Calculated properties

## Ca2Zn15Ga2 (space group No. 166), isolated Al solute atom
DFT (r2SCAN) results
remark: it replaces Ga; with a chemical potential of -0.25 eV for the replaced atom
solution enthalpy referenced to the pure solute element: -0.27 eV

## AlB2-type tantalum diboride, isolated Rh solute atom
DFT (r2SCAN) results
remark: it replaces B; with a chemical potential of -0.46 eV for the replaced atom
solution enthalpy referenced to the pure solute element: 0.69 eV